Computed values

| Crystal | Space group | Theory | ΔE_hull [meV atom⁻¹] | Theoretical density [g/cm³] |
|---|---|---|---|---|
| Cu₂FeF₉ | P3̄m1, No. 164 | r2SCAN+U | 32 | 3.67 |